Within optPBE-vdW, Ni8Cu3 (space group C2/m) (remark: another spin order may be lower) is found to have a magnetic moment per formula unit of 3.71 μB.
Within r2SCAN+U+rVV10, NbTi4O8 (space group Cm) (remark: the magnetic order is undecided) is found to have a magnetic moment per formula unit of 1.00 μB.
Tl12Mn (space group Im-3) was studied in r²SCAN (remark: another spin order may be lower), where its magnetic moment per formula unit equals 4.27 μB.
Co5Fe3 (space group Pmm2) was studied in r²SCAN (remark: another spin order may be lower), where its magnetic moment per formula unit equals 17.97 μB.
Te2S (space group C2) was studied in r2SCAN+rVV10, where its magnetic moment per formula unit equals 0.00 μB.
Within r2SCAN+U+rVV10, TaTiF7 (space group C2221) (remark: the magnetic order is undecided) is found to have a magnetic moment per formula unit of 2.00 μB.
Within r²SCAN, Zr2AsSe (space group P4/mmm) is found to have a magnetic moment per formula unit of 0.00 μB.
Sb3TeSe2 (space group P-3m1) was studied in r2SCAN+rVV10, where its magnetic moment per formula unit equals 0.00 μB.
AlLaO3 (space group C2/c) was studied in r²SCAN, where its magnetic moment per formula unit equals 0.00 μB.
Within r²SCAN, Rh6VSb (space group P4/mmm) is found to have a magnetic moment per formula unit of 0.00 μB.
Within LDA, rhombohedral CrCl3 is found to have a magnetic moment per formula unit of 3.0 μB.
Within r2SCAN+rVV10, Li2CuN (space group P6/mmm) is found to have a magnetic moment per formula unit of 0.00 μB.